First-principles data

Formula; Symmetry; Functional; Result
tetragonal U2Pt2Sn; P4/mbm, #127; PET-OMat-S (machine-learned potential); "conventional cell volume 221.4 Å³; number of atoms in the cell 10; volume per atom 22.14 Å³"
GaP; -; DFT-LDA; conventional cell volume (8 atoms) 157.7 Å³
orthorhombic ScCoC2; Amm2, #38; GGA-PBEsol; "conventional cell volume 81.83 Å³; number of atoms in the cell 8; volume per atom 10.23 Å³"
beta-CuAlO2; -; optPBE-vdW; conventional cell volume (Z = 4) 184.0 Å³
tetragonal Hf3CB2; I4/mmm, #139; BEEF-vdW; "conventional cell volume 162.6 Å³; number of atoms in the cell 12"
D019 WIr3; -; GGA-PBEsol; "conventional cell volume 114.4 Å³; number of atoms in the cell 8"
cubic NbCo2Ag; Fm-3m, #225; GGA-PBEsol; conventional cell volume (16 atoms) 211.2 Å³
KCaHgCl5; C2/c; r²SCAN+rVV10; "conventional cell volume 949.8 Å³; number of atoms in the cell 32; volume per atom 29.68 Å³"
monoclinic AlNbO4; C2/m; r²SCAN; "conventional cell volume (24 atoms) 282.2 Å³; volume per atom 11.76 Å³"
orthorhombic Co2Sn; Pnma, #62; r²SCAN; "conventional cell volume (Z = 4) 166.1 Å³; volume per atom 13.84 Å³"
Ba2Cd2P2O; I4/mmm; MACE-MPA-0 (machine-learned potential); "conventional cell volume 350.6 Å³; number of atoms in the cell 14"
orthorhombic Sr2CuO3; Immm, #71; MACE-MPA-0 (machine-learned potential); conventional cell volume (Z = 2) 179.3 Å³
hexagonal CsNb16C8P4Se8; P-6m2, #187; r²SCAN; "conventional cell volume 686.4 Å³; number of atoms in the cell 37; volume per atom 18.55 Å³"
tetragonal CeCo2P2; I4/mmm, #139; r²SCAN; conventional cell volume (Z = 2) 143.2 Å³
monoclinic CsRbBi2F8; P2/m, #10; CHGNet 0.3.0 (machine-learned potential); conventional cell volume (12 atoms) 234.7 Å³
orthorhombic CuMnHfS4; Imma, #74; r²SCAN; "conventional cell volume (Z = 4) 533.7 Å³; volume per atom 19.06 Å³"